First-principles data

According to MACE-MPA-0 (machine-learned potential), CSi₃ (R3m) has a unit cell volume (hexagonal axes, 12 atoms) of 176.1 Å³ and a volume per atom of 14.67 Å³.
According to DFT-r2SCAN, MgTi (P4/nmm) has a unit cell volume (4 atoms) of 77.76 Å³.
According to PET-OMAD-S (machine-learned potential), NaY₃S₃TeSe (P-6) has a unit cell volume of 336.7 Å³, a number of formula units Z of 1 and a volume per atom of 37.41 Å³.
According to DFT-r2SCAN, TiRu₄In (F-43m) has a unit cell volume of 374.0 Å³ and a number of atoms in the cell of 24.
At the DFT-PBE level, hexagonal Li3Sb (P63/mmc) shows a unit cell volume (8 atoms) of 157.3 Å³.
According to r2SCANh, BaFe12O19 (P63/mmc) has a unit cell volume of 690.6 Å³ and a number of formula units Z of 2.
According to SG4, Pt₄ZnAu₃ (Fmm2) has a unit cell volume of 496.4 Å³ and a number of formula units Z of 4.
According to DFT-PBEsol, Cd2Hg2SSe3 (R3m) has a unit cell volume (hexagonal axes) of 664.9 Å³ and a number of atoms in the cell of 24.
At the r2SCAN+rVV10 level, PbSnSeTe (Amm2) shows a unit cell volume of 239.1 Å³ and a number of atoms in the cell of 8.
At the GFN1-xTB (tight binding) level, ordered Sn₀.₈₇₅Si₀.₁₂₅ (P-43m) shows a unit cell volume (8 atoms) of 259.7 Å³.
According to HISS+SOC, Hf₆P₂As (P-62m) has a unit cell volume (Z = 1) of 162.7 Å³.
At the BLYP level, MgCu₂SiSeTe₃ (Cm) shows a unit cell volume of 459.4 Å³, a number of atoms in the cell of 16 and a volume per atom of 28.71 Å³.
According to DFT-r2SCAN, PdHf₃O₈ (P1) has a unit cell volume of 136.6 Å³ and a number of atoms in the cell of 12.
At the DFT-r2SCAN level, MgMn₅As₄ (Aea2) shows a unit cell volume (Z = 4) of 861.6 Å³.
At the PET-MAD-S 1.6 (machine-learned potential) level, Al₃GaPBi₂Sb (Cm) shows a unit cell volume of 449.8 Å³ and a number of formula units Z of 2.
At the PET-OMat-S (machine-learned potential) level, Ge5Si (P3m1) shows a unit cell volume (Z = 1) of 139.4 Å³.
According to rVV10, LaSBr (P4/nmm) has a unit cell volume of 178.7 Å³ and a number of atoms in the cell of 6.
According to PET-OMat-S (machine-learned potential), CoCu8 (I4/mmm) has a unit cell volume of 210.4 Å³ and a number of atoms in the cell of 18.
According to r2SCAN+U, Ni₂Rh₂O₅ (P1) has a unit cell volume of 540.5 Å³, a number of atoms in the cell of 54 and a volume per atom of 10.01 Å³.
At the HSE06+D3 level, HfMo₂O₈ (P-3m1) shows a unit cell volume of 179.5 Å³, a number of formula units Z of 1 and a volume per atom of 16.32 Å³.
At the WC level, Y₂PtSi (Amm2) shows a unit cell volume of 173.5 Å³, a number of atoms in the cell of 8 and a volume per atom of 21.69 Å³.
At the DFT-r2SCAN level, NaNbSe2 (P63/mmc) shows a unit cell volume of 163.9 Å³ and a number of atoms in the cell of 8.
According to PET-OMAD-S+D3(BJ) (machine-learned potential), Zn₂GeSiAs₄ (I-4) has a unit cell volume of 339.4 Å³ and a number of atoms in the cell of 16.
According to DFT-PBEsol, CoBeB (Cmcm) has a unit cell volume (12 atoms) of 91.44 Å³ and a volume per atom of 7.620 Å³.
According to MACE-MPA-0 (machine-learned potential), beta1-Cu₃Al has a unit cell volume of 199.5 Å³ and a number of formula units Z of 4.
At the rev-vdW-DF2 level, Ni₅AlSe₂ (I4/mmm) shows a unit cell volume of 232.1 Å³ and a number of formula units Z of 2.
At the DFT (LDA) level, BaAgAu₂Ga (I-4m2) shows a unit cell volume of 223.4 Å³ and a number of atoms in the cell of 10.
According to DFT-r2SCAN, Ni₃Cu₅ (R-3m) has a unit cell volume (hexagonal axes) of 265.7 Å³ and a number of formula units Z of 3.
According to GAM, NbIr3AlSi (I4/mmm) has a unit cell volume (Z = 4) of 335.4 Å³.
At the PET-OMat-S (machine-learned potential) level, CdCu₄In (F-43m) shows a unit cell volume (Z = 4) of 359.0 Å³.
At the DFT-PBE level, InAlN2 (P-4m2) shows a unit cell volume of 52.46 Å³, a number of atoms in the cell of 4 and a volume per atom of 13.11 Å³.
At the DFT-r2SCAN level, Sr5B4TeO14 (P4/mnc) shows a unit cell volume of 605.3 Å³, a number of atoms in the cell of 48 and a volume per atom of 12.61 Å³.